DFT results

We ran r2SCAN+D3(BJ) on SnPt2S2Se4 (space group C2/m) and found that its theoretical energy band gap is 0.68 eV.

When tetragonal Al2LaSr2O7 (space group I4/mmm) is calculated with r²SCAN, the avg. Bader charge (Sr) is 1.58 e, the avg. Bader charge (La) is 2.16 e, the avg. Bader charge (Al) is 2.59 e and the avg. Bader charge (O) is -1.50 e.

We ran r²SCAN on Pb2Al2S3 (space group P-3m1) and found that its volume per atom is 24.6 A^3/atom.

When hexagonal Ga3Au2Sc3 (space group P-62m) is calculated with r²SCAN, the Ga NQCC (absolute value) is 26.7 MHz and the highest nuclear quadrupole resonance frequency of gallium is 13.4 MHz.

We ran PBEsol on the (1 0 0) surface of tetragonal In2CuPSe2 (space group I-4m2) (4.1 Å slab) and found that its surface ionization potential is 4.80 eV.

When hexagonal Zn3AcN3 (space group P6_3/m) is calculated with r²SCAN, the electron DOS effective mass is 0.23 m_e, the Nc at 300 K is 2.8e+18 per cm³, the energy distance from the lowest conduction band to the next is 0.97 eV, the hole effective mass mh* is 0.37 m_e, the valence-band density-of-states effective mass is 0.58 m_e and the effective valence band density of states (300 K) is 1.1e+19 per cm³.

We ran PBEsol on trigonal In4NP3 (space group P3m1) and found that its lowest zone-center optical phonon frequency (negative if imaginary) is 40.62 cm-1.

We ran r2SCAN+rVV10 on Cs3K3CaI8 (space group R-3m) and found that its occupation n_5p per Cs atom is 6.0, its cesium 5p band centre (filled states only, valence band top at zero) is -7.00 eV, its occupation n_3p per K atom is 6.0, its potassium 3p band centre (filled states only, valence band top at zero) is -12.27 eV, its occupation n_5p per I atom is 5.7 and its iodine 5p band centre (filled states only, valence band top at zero) is -0.59 eV.